r²SCAN run on Fe6CoAl in #166 finished: net moment = 2.13 μB/atom
r2SCAN+U+rVV10 run on RbNiScCl6 in #149 finished: net moment = 0.22 μB/atom
r2SCAN+rVV10 run on SrC2 in #205 finished: net moment = 0.00 μB/atom
r²SCAN run on Y2RuGe2 in #12 finished: net moment = 0.04 μB/atom
r²SCAN run on K3Na2Sr3Nb4Mo4O24 in #123 finished: net moment = 0.01 μB/atom
GGA-PBE run on Nb3Co4B5C2 in #63 finished: net moment = 0.00 μB/atom
r²SCAN run on TaFeIrPt in #47 finished: net moment = 0.49 μB/atom
r2SCAN+U run on Mn23FeO32 in #2 finished: net moment = 0.34 μB/atom
r²SCAN run on Mn2Ge in #139 finished: net moment = 0.92 μB/atom
GGA-PBEsol run on YSc2Zr in #166 finished: net moment = 0.00 μB/atom
r²SCAN run on CoNb3S6 in #182 finished: net moment = 0.00 μB/atom
r²SCAN run on Hf5In in #123 finished: net moment = 0.00 μB/atom
r²SCAN run on CaEuAl3O7 in #4 finished: net moment = 0.50 μB/atom
r²SCAN run on Lu2Sc2Hf3O12 in #2 finished: net moment = 0.00 μB/atom
r²SCAN run on AgMnTe2 in Cm finished: net moment = 0.00 μB/atom
r²SCAN run on Mg14Ti7O12N9 in #156 finished: net moment = 0.00 μB/atom
r²SCAN run on TiRe3 in Immm finished: net moment = 0.00 μB/atom
r2SCAN+rVV10 run on Rb2K3US6 in #12 finished: net moment = 0.08 μB/atom
r²SCAN run on KVCl3 in P63/mmc (remark: not the ground state) finished: net moment = 0.60 μB/atom
r²SCAN run on Ti2MnPtSb2 in R3m finished: net moment = 0.17 μB/atom
BEEF-vdW run on RhPd4Ni4, film with its surfaces parallel to the (100) planes, with a thickness of about 8 Å, orientation given in the ordered crystal's own axes finished: net moment = 0.62 μB/atom
r²SCAN run on Sc3CoC4 in #71 (remark: the magnetic order is undecided) finished: net moment = 0.00 μB/atom
r²SCAN run on LaCoZr2N4 in #63 finished: net moment = 0.00 μB/atom
r2SCAN+rVV10 run on SnC in P-3m1 finished: net moment = 0.00 μB/atom
r2SCAN+U run on Cs2K3PuO6 in #12 finished: net moment = 0.08 μB/atom
r²SCAN run on Ta6Nb5 in #12 finished: net moment = 0.00 μB/atom
r²SCAN run on Sr7Ru4O19 in #12 finished: net moment = 0.00 μB/atom
r²SCAN run on Mn2CrVSe6 in #146 finished: net moment = 1.30 μB/atom
r²SCAN run on 2H-YCuO2 in #194 finished: net moment = 0.00 μB/atom
r²SCAN run on MnRh2Ir in P4/mmm finished: net moment = 0.00 μB/atom
r2SCAN+U run on TiO in #25 finished: net moment = 0.00 μB/atom
r2SCAN+U run on PbFeO(BO3) in #62 finished: net moment = 0.00 μB/atom